DFT results

According to LDA+U, ErCuAl [P-62m] has a magnetic moment of 1.01 μB/atom. Experimentally, it has a saturation moment per atom of 2.42 μB (Fe2P type, printed per rare-earth atom).